[LDA] Ca₂BiTaO₆ in I4/m: volume of the conventional unit cell (20 atoms) = 272.6 Å³
[WC] wurtzite InSb in P63mc: volume of the conventional unit cell (4 atoms) = 137.1 Å³
[PBEsol] CSi₉ in I4̄m2: volume of the conventional unit cell = 355.5 Å³, number of formula units Z = 2
[r²SCAN] Yb₂Mn₁₂P₇ in P6̄: volume of the conventional unit cell = 296.5 Å³, number of formula units Z = 1, volume per atom = 14.12 Å³
[PBEsol] HfTi₂Co₃Ge₂Si in Pm: volume of the conventional unit cell = 121.6 Å³, number of formula units Z = 1
[EAM (force field)] Co₄Ni₃ in Immm: volume of the conventional unit cell = 166.2 Å³, number of formula units Z = 2
[PBEsol] FeTaO₄ in Cmmm (remark: not the ground state): volume of the conventional unit cell (12 atoms) = 134.0 Å³
[SevenNet-0 (machine-learned potential)] CdPtSe₂ in P3̄m1: volume of the conventional unit cell (Z = 1) = 107.5 Å³, volume per atom = 26.87 Å³